1. AuCu2AsSe4 (I-42m): DFT-PBEsol (remark: doubtful: the cell and its end members may not have kept one structure) excess enthalpy over a mechanical mixture of I-42m Cu3AsSe4 and I-42m Au3AsSe4 -0.656 meV per atom